Calculated properties

orthorhombic AlAuTe2 in Ibam, holes in the valence band | HSE06+SOC | Seebeck coefficient S at T = 900 K and doping concentration 1e+18 cm⁻³: 546 uV/K | Seebeck coefficient S at T = 900 K and doping concentration 1e+19 cm⁻³: 350 uV/K | Seebeck coefficient S at T = 900 K and doping concentration 1e+20 cm⁻³: 174 uV/K | Seebeck coefficient S at T = 900 K and doping concentration 1e+21 cm⁻³: 72 uV/K
hexagonal AlZnNb4N2 in P-6m2 | PET-OMat-S (machine-learned potential) (remark: doubtful: it relaxed to a cell whose proportions differ from the given one's by over 8%) | isotropic shear modulus μ (Hill approximation): 75.25 GPa | modulus of elasticity (Hill average): 195.0 GPa | elastic stiffness c11: 235.2 GPa | elastic stiffness c12: 90.62 GPa | elastic stiffness c13: 136.7 GPa | elastic stiffness c33: 243.6 GPa
hexagonal ScTlSe2 in P63/mmc, temperature: 300, bands: hse06, carriers: electrons, doping: 19 | perturbation theory (r2SCAN) | electronic contribution to the dielectric constant as entered in AMSET: 9.0
tetragonal TcLa2O5 in I4/m | DFT-r2SCAN | distance to the convex hull: 0.0 meV per atom | cohesive energy (E_coh): 6.55 eV per atom | crystallographic density D_x: 6.34 g cm⁻³
tetragonal InCuTlLiTe4 in I-4, temperature: 300 | Boltzmann equation in PET-MAD, on a structure that the potential relaxed and DFT didn't | MLIP-BTE ⟨κ_lat⟩ at 300 K: 3.93 W/(m·K) | highest principal lattice thermal conductivity at 300 K from the Peierls–Boltzmann equation with a machine-learned force field: 4.02 W/(m·K) | κ_L along the lowest-κ direction at 300 K (MLIP, BTE): 3.75 W/(m·K) | max-to-min anisotropy ratio of the phonon thermal conductivity at 300 K from BTE calculations with a machine-learned force field: 1.07 | direction-averaged LTC in the isotopically pure limit at 300 K (MLP-based phonon BTE): 3.97 W/(m·K) | average phonon linewidth as a percentage of frequency at 300 K from a BTE calculation with a machine learning potential (MLP): 2.03 %
monoclinic Ag2P3 in C2/m, (111) face | DFT-r2SCAN | surface energy γ: 0.6 J/m2
monoclinic Zn2Cu8Si in C2/m | DFT-r2SCAN | ε_2 at 0.5 eV excluding the intraband (Drude) term: 93 | ε_2 at 0.75 eV excluding the intraband (Drude) term: 59 | ε_2 at 1 eV excluding the intraband (Drude) term: 30 | ε_2 at 1.25 eV excluding the intraband (Drude) term: 14 | ε_2 at 1.5 eV excluding the intraband (Drude) term: 7.5 | ε_2 at 2 eV excluding the intraband (Drude) term: 5.1
Sr2AlGeO6 in Fm-3m | DFT-r2SCAN | modulus of elasticity in shear: 109 GPa | Young's modulus (Y): 272 GPa
Ba2Pt3CuSi4 in P-4m2 | DFT-r2SCAN | plasma energy ħω_p: 4.32 eV | Fermi velocity v_F (rms): 5.14 ×10⁵ m/s | λ × ρ_0: 14.6 ×10⁻¹⁶ Ω m² | plasma frequency along the direction where it is lowest: 3.12 eV | max. plasma freq.: 4.81 eV | electrical resistivity times electron mean free path (ρ·λ) for transport along the best axis: 11.4 ×10⁻¹⁶ Ω m²
BaVTe3 in Cmc21 | r2SCAN+rVV10 | plasma energy ħω_p: 1.03 eV | Fermi velocity v_F (rms): 2.17 ×10⁵ m/s | λ × ρ_0: 114 ×10⁻¹⁶ Ω m² | plasma frequency along the direction where it is lowest: 0.99 eV | max. plasma freq.: 1.10 eV | electrical resistivity times electron mean free path (ρ·λ) for transport along the best axis: 102 ×10⁻¹⁶ Ω m²
trigonal Ti3HfP4 in P3m1 | DFT-r2SCAN | hafnium 5d occupation number per atom: 3.2 | titanium 3d occupation number per atom: 3.0 | occupied Ti 3d band center relative to the Fermi level: -2.73 eV | phosphorus 3p occupation number per atom: 3.8 | occupied P 3p band center relative to the Fermi level: -3.93 eV
monoclinic CuLiO2 in C2/m, T = 300 K | DFT-r2SCAN | lattice heat conductivity: 16 W/(m·K) | lattice thermal conductivity κ_pure of isotopically pure material: 16 W/(m·K) | lattice thermal conductivity at a grain size of 100 nm: 12 W/(m·K) | lattice contribution to the thermal diffusivity: 4.6 mm²/s | C_V/V: 3.36 MJ/(m³ K) | heat-capacity-weighted anharmonic phonon linewidth as a percentage of frequency: 3.7
tetragonal AlInCu2Se4 in I-42m, holes in the valence band | r2SCAN+SOC (remark: The undoped crystal's own electrons and holes change the coefficient by 10 μV/K or more up to 10¹⁹ per cm³ at 600 K and up to 10¹⁹ at 900 K, and the second set's often at heavier doping and lower temperature too. Those values, of which some even have their sign reversed, hang on the gap, and on giving electrons and holes the same relaxation time. r2SCAN usually makes a gap too narrow. HSE06 gives these bands a gap of 1.14 eV) | Seebeck coefficient S at T = 600 K and doping concentration 1e+18 cm⁻³: 163 uV/K | Seebeck coefficient S at T = 600 K and doping concentration 1e+19 cm⁻³: 467 uV/K | Seebeck coefficient S at T = 600 K and doping concentration 1e+20 cm⁻³: 289 uV/K | Seebeck coefficient S at T = 600 K and doping concentration 1e+21 cm⁻³: 135 uV/K
rhombohedral TlLi2SbBr6 in R-3 | r2SCAN+rVV10 | basal-plane hole effective mass: 0.73 m₀ | hole mass parallel to the c-axis: 0.49 m₀
cubic trizinc dinitride, T = 300 K | DFT-r2SCAN | 50% quantile of the κ_L-weighted phonon frequency distribution: 48 cm^-1 | 90% quantile of the κ_L-weighted phonon frequency distribution: 139 cm^-1
rock-salt BaTe in Fm-3m | r2SCAN+rVV10 | modulus of elasticity in shear: 19 GPa | Young's modulus (Y): 47 GPa